{"compound": "La2AuIn8", "space_group": "P4/mmm", "system": "Pt substituting for Au, 1 in 4", "method": "r²SCAN+SOC", "mean density of states in a window of roughly ±0.4 eV centred on EF [states/eV per atom]": 0.418}
{"compound": "Mg2Ge", "space_group": "P31m", "system": "neutral Ge vacancy (site 2 of 2), 27-atom cell", "method": "rev-vdW-DF2", "mean density of states in a window of roughly ±0.4 eV centred on EF [states/eV per atom]": 0.283}